Simulation summary

With r2SCAN+rVV10, we obtain for BaTeF (#12) an avg. on-site spring constant k of Ba of 81 N/m, an avg. on-site spring constant k of Te of 87 N/m and an avg. on-site spring constant k of F of 48 N/m. With DFT-r2SCAN, we obtain for Cs$_{2}$LiVO$_{4}$ (#36) an avg. on-site spring constant k of Cs of 38 N/m, an avg. on-site spring constant k of Li of 77 N/m, an avg. on-site spring constant k of V of 822 N/m and an avg. on-site spring constant k of O of 217 N/m.